{"formula": "SrCaHfGeO6", "sg": "F-43m", "xc": "MACE-MPA-0 (machine-learned potential)", "unit cell volume [Å³]": 495.5, "number of atoms in the cell": 40}
{"formula": "Ba2PbHfO6", "sg": "P4/mbm", "xc": "HSE06", "conventional cell volume (Z = 2) [Å³]": 299.6}
{"formula": "galena (lead sulfide)", "xc": "LDA", "conventional cell volume [Å³]": 198.8, "number of formula units Z": 4}
{"formula": "ordered GaTe₀.₅Se₀.₅", "sg": "P3m1", "xc": "PBE+D3(BJ)", "volume of the unit cell [Å³]": 436.5, "number of atoms in the cell": 16}
{"formula": "IrAu₂Zn₆", "sg": "C2/m", "xc": "PBEsol", "cell volume V (Z = 2) [Å³]": 258.1}
{"formula": "ZrSi₃S₈", "sg": "P2₁/c", "xc": "r2SCAN+rVV10", "volume of the conventional unit cell [Å³]": 1102, "number of formula units Z": 4, "volume per atom [Å³]": 22.96}
{"formula": "CaClAt", "sg": "P4/nmm", "xc": "r2SCAN+D3(BJ)", "unit-cell volume [Å³]": 178.2, "number of formula units Z": 2, "volume per atom [Å³]": 29.71}
{"formula": "LaNiSb", "sg": "P6₃/mmc", "xc": "r²SCAN", "unit cell volume [Å³]": 143.0, "number of atoms in the cell": 6}
{"formula": "NiSnSb₂S₆", "sg": "Pnnm", "xc": "r2SCAN+rVV10", "unit cell volume (20 atoms) [Å³]": 429.6}
{"formula": "PtAl₄Si", "sg": "P4/mmm", "xc": "HSE06", "volume of the conventional unit cell (6 atoms) [Å³]": 104.3, "volume per atom [Å³]": 17.38}
{"formula": "R-niobium pentoxide", "xc": "r²SCAN", "cell volume V [Å³]": 196.1, "number of atoms in the cell": 14}
{"formula": "LaFe₄Al₈", "sg": "I4/mmm", "xc": "r²SCAN", "volume of the conventional unit cell (Z = 2) [Å³]": 397.3}
{"formula": "Pb₂Bi₂AsPO₁₀", "sg": "P1", "xc": "HSE06", "conventional cell volume (Z = 1) [Å³]": 259.7, "volume per atom [Å³]": 16.23}
{"formula": "TiVGe₄", "sg": "F222", "xc": "revPBE", "cell volume [Å³]": 385.5, "number of atoms in the cell": 24}
{"formula": "Ruddlesden-Popper barium orthoplumbate", "xc": "r2SCAN+rVV10", "conventional cell volume [Å³]": 245.4, "number of formula units Z": 2}
{"formula": "SrGeO₂(OH)₂", "sg": "Cc", "xc": "r2SCAN+rVV10", "unit cell volume (Z = 4) [Å³]": 365.1, "volume per atom [Å³]": 11.41}
{"formula": "Co₈NiAg", "sg": "P3m1", "xc": "EAM (force field)", "conventional cell volume (Z = 1) [Å³]": 117.9}
{"formula": "Pt3TiO8", "sg": "P-1", "xc": "r2SCAN+U", "cell volume (24 atoms) [Å³]": 315.1, "volume per atom [Å³]": 13.13}
{"formula": "cubic sodium tantalate", "sg": "Pm3̄m", "xc": "vdW-DF-C09", "unit cell volume (5 atoms) [Å³]": 61.71}
{"formula": "ordered MgSn₀.₅Si₀.₅N₂", "sg": "I4̄", "xc": "PET-OMAD-S (machine-learned potential)", "volume of the unit cell (16 atoms) [Å³]": 196.0}
{"formula": "Ba₄AuIn₂", "sg": "I4/mmm", "xc": "r²SCAN", "cell volume (Z = 2) [Å³]": 564.6, "volume per atom [Å³]": 40.33}
{"formula": "KVO₂(OH)", "sg": "Pm", "xc": "r2SCAN+rVV10", "unit-cell volume (Z = 1) [Å³]": 60.36, "volume per atom [Å³]": 10.06}
{"formula": "NiAgCu₄", "sg": "Cm", "xc": "PBE", "volume of the unit cell (12 atoms) [Å³]": 153.6}
{"formula": "TlHCl₂", "sg": "P2₁/m", "xc": "rev-vdW-DF2", "volume of the unit cell (Z = 2) [Å³]": 206.3}